Simulation summary

intermetallic LiGa2Sn in No. 225, on the lattice of LiAg2Sn by rev-vdW-DF2 (remark: without LO-TO splitting) → highest optical phonon frequency at Γ 244 cm^-1
Zn2(NH2)F3 in No. 5 by r²SCAN+rVV10 (remark: without LO-TO splitting) → highest optical phonon frequency at Γ 3513 cm^-1
rock-salt TiC in No. 225 by GFN1-xTB (tight binding) (remark: without LO-TO splitting) → highest optical phonon frequency at Γ 380 cm^-1
LaAg(IO3)4 in No. 9 by r²SCAN+D4 (remark: without LO-TO splitting) → highest optical phonon frequency at Γ 838 cm^-1
hexagonal TaB2 by PBEsol (remark: without LO-TO splitting) → highest optical phonon frequency at Γ 823 cm^-1
Zr3TiO8 (zirconium titanium oxide) in No. 121 by r2SCAN (remark: without LO-TO splitting) → highest optical phonon frequency at Γ 747 cm^-1
intermetallic YPt2Sn in No. 225 by PET-OMAD-S (machine-learned potential) (remark: without LO-TO splitting) → highest optical phonon frequency at Γ 174 cm^-1
ZnPt(CN)4 in No. 132 by r2SCAN (remark: without LO-TO splitting) → highest optical phonon frequency at Γ 2292 cm^-1
intermetallic YTiGa in No. 129 by PET-OMat-S (machine-learned potential) (remark: without LO-TO splitting) → highest optical phonon frequency at Γ 228 cm^-1
NaLiSO4 in No. 1 by r2SCAN (remark: without LO-TO splitting) → highest optical phonon frequency at Γ 1137 cm^-1
MoRuNiAl in P4mm by MACE-MPA-0 (machine-learned potential) (remark: without LO-TO splitting) → highest optical phonon frequency at Γ 257 cm^-1
CaPd2As2 (calcium palladium arsenide) in No. 139 by PBEsol (remark: without LO-TO splitting) → highest optical phonon frequency at Γ 251 cm^-1